Computed values

With r2SCAN meta-GGA, we obtain for Pd5Cu2Au in I4/mmm a 4d-projected local density of states at the Fermi level per eV per palladium atom of 0.97, a 3d-projected local density of states at the Fermi level per eV per copper atom of 0.14 and a 5d-projected local density of states at the Fermi level per eV per gold atom of 0.30.